Calculations on Sr5Bi2OS in P4/mmm with r2SCAN+rVV10 shifted to the HSE06 gap yield a calculated onset above band gap of 0.04 eV, an onset of direct absorption at 10 per μm of 2.14 eV, a direct absorption at 589 nm of 7.7 per μm and an efficiency of an ideal solar cell 0.5 μm thick by direct absorption of 30.2 %.
With HSE06, we obtain for cesium molybdenum fluoride (Cs$_2$MoF$_5$) in #123 (ε$_{biax}$ = -1.5% in the (001) plane) (remark: not the ground state) a calculated band gap of 3.3 eV.
With r2SCAN with HSE06 band edges, we obtain for the Se vacancy in BaCuSeF in #129 an emission width at 300 K (electron capture at charge +2) of 0.39 eV.
Calculations on I41/amd Sn(101) on Pm-3m RuAl(110), fit 2 with r2SCAN+rVV10 yield a work of separation of 2.74 J/m², a shortest distance across of 2.62 Å and a contact potential of -0.342 eV.
Calculations on Te$_2$SO$_7$ in #31 with r2SCAN+rVV10 with HSE06 band edges yield a p type limit above valence band of 0.98 eV.
Calculations on C8H16N2O12Se2V2 in P-1 with r2SCAN+rVV10 yield a formation energy of -0.8 eV per atom.
With HSE06, we obtain for zinc aluminum silicide (ZnAl$_4$Si) in #141 a calculated band gap of 0.0 eV.
With r2SCAN, we obtain for TaON in #12 (for T = 300 K) a lattice thermal conductivity (a) of 6.8 W/(m K), a lattice thermal conductivity (b) of 12 W/(m K) and a lattice thermal conductivity (c) of 6.8 W/(m K).
Calculations on holes in CuCdAlS3 in Cm with r2SCAN + SOC (remark: The undoped crystal's own electrons and holes change the coefficient by 10 μV/K or more up to 10¹⁸ per cm³ at 900 K, and the second set's often at heavier doping and lower temperature too. Those values hang on the gap, and on giving electrons and holes the same relaxation time. r2SCAN usually makes a gap too narrow. HSE06 gives these bands a gap of 1.93 eV) yield a Seebeck coefficient at 900 K (doping 1e+18 per cm³) of 649 μV/K, a Seebeck coefficient at 900 K (doping 1e+19 per cm³) of 516 μV/K, a Seebeck coefficient at 900 K (doping 1e+20 per cm³) of 319 μV/K and a Seebeck coefficient at 900 K (doping 1e+21 per cm³) of 127 μV/K.
With r2SCAN, we obtain for Zn$_8$TeSe$_7$ in #216 (remark: signs depend on the cell's orientation) a piezoelectric stress coefficient (e14) of 0.02 C/m².
With HSE06, we obtain for MgWMo2N6 in R3m a calculated least direct gap of 1.86 eV.
Calculations on the Pd-Au-Zn-Ga compound PdAuZnGa in #216 with r2SCAN yield an electrons per atom (filled shells, Ga 4s) of 1.3, a band centre from the Fermi level (filled shells, Ga 4s) of -7.41 eV, an electrons per atom (filled shells, Ga 4p) of 2.7 and a band centre from the Fermi level (filled shells, Ga 4p) of -4.14 eV.